[r²SCAN] trigonal Pd2In3 (P-3m1), (0001) slab, terminated by In over Pd: work function φ = 4.2 eV
[r²SCAN + SOC] orthorhombic Ag2SiTe3 (Cmc21), free holes (remark: The undoped crystal's own electrons and holes change the coefficient by 10 μV/K or more up to 10¹⁹ per cm³ at 900 K, and the second set's often at heavier doping and lower temperature too. Those values hang on the gap, and on giving electrons and holes the same relaxation time. r2SCAN usually makes a gap too narrow. HSE06 gives these bands a gap of 1.12 eV): maximum power factor divided by relaxation time at 300 K = 8.0 ×10¹⁰ W/(m K² s), maximum power factor divided by relaxation time at 600 K = 20 ×10¹⁰ W/(m K² s), maximum power factor divided by relaxation time at 900 K = 29 ×10¹⁰ W/(m K² s)